Simulation summary

Q: What does r²SCAN+U, quasi-harmonic to first order give for tetragonal Pt₂TiO₆ (P4₂/mnm, #136)?
A: The mode-averaged Gruneisen parameter ⟨γ⟩ at T = 300 K calculated with r²SCAN+U is 0.89, the isochoric thermal pressure coefficient γV at 300 K from r2SCAN with a Hubbard U correction is 2.43 MPa/K, the coefficient of linear thermal expansion (CLTE) in the a direction at 300 K calculated with r²SCAN+U is 3.8 ppm/°C, the coefficient of linear thermal expansion in the b direction at 300 K calculated with r2SCAN+U is 3.8 ppm/°C and the r2SCAN+U CTE along c at 300 K is 2.2 ppm/°C.